{"compound": "CoCu2", "space_group": "Fm-3m, #225", "method": "DFT-r2SCAN", "remark": "another spin order may be lower", "magnetic moment per formula unit [μB]": 2.07}
{"compound": "Ag2CuAsS4", "space_group": "Pc, #7", "method": "DFT-HSE06", "total spin moment [μB per formula unit]": 0.00}